First-principles data

* Sc6Cu2Ag (Immm): r2SCAN mean atomic volume 20.5 Å^3/atom
* C28H20CoN8O12 (C2): r2SCAN+rVV10 ΔEf -0.16 eV atom⁻¹
* amorphous Ga23Te7Se70: r2SCAN+rVV10 (remark: a learned potential made the glass; this method failed its lab check; its conductivities tend to be low) thermal conductivity at 600 K from Allen-Feldman theory 0.157 W/m·K
* SrPt4As6 (C2/c): HSE06 with spin–orbit coupling undoped electrical conductivity over relaxation time along the best-conducting direction at 300 K 0.00020 ×10¹⁸ per Ω m s, undoped electrical conductivity over relaxation time along the best-conducting direction at 600 K 0.069 ×10¹⁸ per Ω m s, undoped electrical conductivity over relaxation time along the best-conducting direction at 900 K 0.64 ×10¹⁸ per Ω m s, undoped electrical conductivity over relaxation time along the second principal axis at 300 K 0.00016 ×10¹⁸ per Ω m s, undoped electrical conductivity over relaxation time along the second principal axis at 600 K 0.057 ×10¹⁸ per Ω m s, undoped electrical conductivity over relaxation time along the second principal axis at 900 K 0.52 ×10¹⁸ per Ω m s
* CsAg2LaBr6 (C2/m): r2SCAN+rVV10 energy above hull (E_hull) 97 meV atom⁻¹, atomization energy per atom 3.45 eV atom⁻¹, calculated density 4.35 g cm⁻³
* Al5As4Sb (I-4), uniaxial [001] strain of -1.6%: PBEsol ΔE vs. the undeformed cell 1.286 meV atom⁻¹, uniaxial normal stress (compression negative) -1.028 GPa
* amorphous Y91Al9 oxide: r2SCAN+rVV10 (remark: a learned potential made the glass) mass density (ρ) 4.973 g cm⁻³, tensile modulus 111.770 GPa, avg. CN of cations 5.929, avg. bond length 2.255 angstrom, formation energy per atom -3.762 eV atom⁻¹
* AlB5N6 (P3m1), pressure: 10 GPa: PBEsol lowest Γ-point phonon frequency excluding acoustic modes (imaginary reported as negative) 150.4 cm⁻¹, directionally averaged lattice thermal conductivity κL at 300 K 272.8 W/m·K, κL perpendicular to c at 300 K 356.9 W/m·K, mean phonon thermal conductivity κph at 300 K, excluding phonon-isotope scattering 343.7 W/m·K
* hexagonal LuMnO3 (P63cm): r2SCAN+U occupation n_2p per O atom 5.0, normalized first moment of the occupied O 2p projected density of states about the VBM -2.93 eV
* 4H-SiC covered by a-P2O5: dielectric-dependent PBE0 (remark: a learned potential made the glass) computed Eg of the dielectric 8.908 eV
* CuMgCr4Se8 (F-43m), temp. 300 K: r2SCAN (remark: metallic, and in good metals electrons carry most of the heat; the lattice part leaves out scattering by electrons, so may be too high) lattice thermal conductivity κL 7.8 W/m·K, κ_lat without phonon-isotope scattering 7.9 W/m·K, lattice thermal conductivity at a crystallite size of 100 nm 3.8 W/m·K, lattice thermal diffusivity 4.2 mm²/s, isochoric heat capacity per unit volume 1.84 MJ/(m³ K), Cv-weighted anharmonic phonon linewidth as % of frequency 0.85
* Zn3Cr4PaO12 (Im-3): r2SCAN+U Cr quadrupolar coupling constant CQ (absolute value) 3.75 MHz, highest Cr NQR frequency 2.06 MHz, Vzz(O) -3.76 ×10²¹ V/m², EFG asymmetry (O) 0.42, O quadrupolar coupling constant CQ (absolute value) 2.33 MHz, highest O NQR frequency 0.675 MHz
* ZrTi2PdO (I4/mcm), neutral Zr-on-Ti antisite defect, 30-atom simulation cell: r2SCAN electronic DOS in a window of about ±0.4 eV centered on the Fermi energy 0.748 states/eV per atom
* NbNi15Sb4 (P4/mmm): r2SCAN ΔEf -0.12 eV atom⁻¹
* Mg7Sn3O2 (Cmmm), (010) surface: RPBE Ead of N using RPBE 0.11 eV
* CaPdAuP2 (I-4m2): r2SCAN ρph(300 K) in the ab plane 65.13 μΩ cm, phonon-limited electrical resistivity ρc at 300 K 40.77 μΩ cm, electron-phonon coupling constant λ 0.890, mean free path of electrons at 300 K 3.810 nm
* YTaAs (I4/mmm), (001) biaxial strain, ε = +2.25%: PBEsol (remark: without LO-TO splitting) highest phonon wavenumber at q = 0 (without LO–TO splitting) 208 cm⁻¹
* In2Te3 (Imm2): r2SCAN with spin–orbit coupling (remark: The undoped crystal's own electrons and holes change the coefficient by 10 μV/K or more up to 10¹⁸ per cm³ at 600 K and up to 10¹⁹ at 900 K, and the second set's often at heavier doping and lower temperature too. Those values, of which some even have their sign reversed, hang on the gap, and on giving electrons and holes the same relaxation time. r2SCAN usually makes a gap too narrow. HSE06 gives these bands a gap of 0.86 eV) σcc/τ at zero doping and T = 300 K 2.8e-05 ×10¹⁸ per Ω m s, σcc/τ at zero doping and T = 600 K 0.018 ×10¹⁸ per Ω m s, σcc/τ at zero doping and T = 900 K 0.21 ×10¹⁸ per Ω m s
* Ga2Te3 (I-42d): r2SCAN+rVV10 calculated density 5.62 g cm⁻³, energy above the convex hull of competing phases 14 meV atom⁻¹, atomization energy per atom 3.08 eV atom⁻¹ [observed: Ga2Te3 (F-43m): cohesive energy 3.04 eV per atom (heats of formation); Ga2Te3 (sphalerite, F-43m): density 5.75 g/cm³]
* TiCoGe (P-62m), (0001) biaxial strain, ε = +2.4%: PET-OMat-S (machine-learned potential) lowest Γ-point phonon frequency excluding acoustic modes (imaginary reported as negative) 28.45 cm⁻¹
* FeF4 (P212121): r2SCAN+U Curie point 81 K, magnetic transition temperature from mean-field theory (MFT) 131 K, Curie–Weiss temperature 131 K, bandwidth of the spin-wave dispersion 34 meV, spin-wave stiffness 33 meV Å², A_exch 0.86 pJ/m
* SrCuAsF (P4/nmm): PET-MAD-S 1.6 (machine-learned potential) elastic tensor component C44 39.90 GPa, isotropic Poisson ratio (VRH) 0.322, longitudinal sound speed in the polycrystalline material 4.359 km s⁻¹, polycrystalline shear wave velocity 2.233 km s⁻¹, θD from elastic constants 283.3 K
* Pt4AgB (C2/c): r2SCAN interband ε2 at 3 eV 9.8, interband ε2 at 5 eV 7.8
* Ca4MgSn3 (I4/mcm): r2SCAN spectral bandwidth of optical hyperbolicity 0.07 eV, C* (CIE L*C*h) 4, CIE L* 76, color coordinate a* -3, b* (yellowness/blueness) 1, minimum plasma frequency over polarization directions 1.93 eV